DFT results

Formula, Space group, Functional, "Calculated direct gap Eg,dir [eV]"
HgGaF5, Immm, HLE17, 3.806